Calculations on monoclinic CaNp(PO4)2 [C2] with r2SCAN+U yield a magnitude of the Np spin magnetic moment with spin-orbit coupling of 2.55 μ_B and a net spin moment with SOC of 2.87 μB per formula unit.
Calculations on tetragonal HgCoCl4 [P-42c] with r2SCAN+U+rVV10 yield a magnitude of the Co spin magnetic moment with spin-orbit coupling of 2.59 μ_B and a net spin moment with SOC of 3.00 μB per formula unit.
Calculations on tetragonal AcHg2F8 [I422] with DFT-r2SCAN yield a magnitude of the Hg spin magnetic moment with spin-orbit coupling of 0.16 μ_B and a net spin moment with SOC of 0.95 μB per formula unit.
Calculations on cubic Pb2Cm2O7 [Fd-3m] with DFT-r2SCAN yield a magnitude of the Cm spin magnetic moment with spin-orbit coupling of 6.23 μ_B.
With DFT-r2SCAN, we obtain for tetragonal MgMoPt6 [P4/mmm] a magnitude of the Mo spin magnetic moment with spin-orbit coupling of 0.51 μ_B.
Calculations on trigonal Np2H2IBr3 [P3m1] with r2SCAN+rVV10 yield a magnitude of the Np spin magnetic moment with spin-orbit coupling of 3.22 μ_B.
Calculations on tetragonal K4AuO4 [I4/m] with DFT-r2SCAN yield a magnitude of the Au spin magnetic moment with spin-orbit coupling of 0.17 μ_B, a magnitude of the O spin magnetic moment with spin-orbit coupling of 0.11 μ_B and a net spin moment with SOC of 0.71 μB per formula unit.
Calculations on orthorhombic Eu4PdPt3 [Pmm2] with DFT-r2SCAN yield a magnitude of the Eu spin magnetic moment with spin-orbit coupling of 6.68 μ_B and a net spin moment with SOC of 27.52 μB per formula unit.
Calculations on trigonal Rb3Ag2NpBr9 [P-3m1] with r2SCAN+U yield a magnitude of the Np spin magnetic moment with spin-orbit coupling of 2.91 μ_B.
Calculations on K3Ce2PuTe6 [C2/m] with r2SCAN+rVV10 yield a magnitude of the Ce spin magnetic moment with spin-orbit coupling of 1.04 μ_B, a magnitude of the Pu spin magnetic moment with spin-orbit coupling of 4.79 μ_B and a net spin moment with SOC of 6.85 μB per formula unit.
With r2SCAN+rVV10, we obtain for monoclinic Rb2CeThSe4 [P2/m] a magnitude of the Ce spin magnetic moment with spin-orbit coupling of 1.13 μ_B.
With DFT-r2SCAN, we obtain for TiW3Fe8 [P3m1] a magnitude of the Ti spin magnetic moment with spin-orbit coupling of 0.41 μ_B and a net spin moment with SOC of 19.49 μB per formula unit.
Calculations on rhombohedral MnCr4Te8 [R-3m] with r2SCAN+rVV10 yield a magnitude of the Mn spin magnetic moment with spin-orbit coupling of 4.23 μ_B, a magnitude of the Te spin magnetic moment with spin-orbit coupling of 0.17 μ_B and a net spin moment with SOC of 16.02 μB per formula unit.
With r2SCAN+U, we obtain for monoclinic Sr2ScNpO6 [P2_1/c] a magnitude of the Np spin magnetic moment with spin-orbit coupling of 1.71 μ_B.
Calculations on hexagonal CeHICl [P6_3mc] with r2SCAN+rVV10 yield a magnitude of the Ce spin magnetic moment with spin-orbit coupling of 0.93 μ_B and a net spin moment with SOC of 0.99 μB per formula unit.
Calculations on orthorhombic Mg2PaPuO8 [Cmmm] with DFT-r2SCAN yield a magnitude of the Pu spin magnetic moment with spin-orbit coupling of 0.99 μ_B.
With DFT-r2SCAN, we obtain for monoclinic LiCeU2Se4 [P2/m] a magnitude of the Ce spin magnetic moment with spin-orbit coupling of 0.98 μ_B and a net spin moment with SOC of 4.82 μB per formula unit.
With DFT-r2SCAN, we obtain for cubic TiFeRhSn [F-43m] a magnitude of the Fe spin magnetic moment with spin-orbit coupling of 2.20 μ_B.
Calculations on orthorhombic LiNpHfS4 [Imma] with DFT-r2SCAN yield a magnitude of the Np spin magnetic moment with spin-orbit coupling of 3.42 μ_B and a net spin moment with SOC of 3.87 μB per formula unit.
With r2SCAN+U, we obtain for HgInNpI6 [P312] a magnitude of the Np spin magnetic moment with spin-orbit coupling of 3.73 μ_B and a net spin moment with SOC of 3.89 μB per formula unit.
With DFT-r2SCAN, we obtain for monoclinic Li3PaPu2Se6 [C2/m] a magnitude of the Pa spin magnetic moment with spin-orbit coupling of 1.00 μ_B, a magnitude of the Pu spin magnetic moment with spin-orbit coupling of 4.87 μ_B and a net spin moment with SOC of 11.61 μB per formula unit.
With r2SCAN+rVV10, we obtain for K4TlNp3Se8 [R-3m] a magnitude of the Np spin magnetic moment with spin-orbit coupling of 3.21 μ_B.
Calculations on Mn2RuIr6 [P-1] with DFT-r2SCAN yield a magnitude of the Mn spin magnetic moment with spin-orbit coupling of 3.41 μ_B.
Calculations on tetragonal V2RhPtH [P4/mmm] with DFT-r2SCAN yield a magnitude of the V spin magnetic moment with spin-orbit coupling of 0.74 μ_B.